rubidium chromium osmium oxide (RbCr<sub>2</sub>OsO<sub>6</sub>) (P6<sub>3</sub>22, No. 182); r²SCAN; magnetisation μ0M in r2SCAN: 0.00 T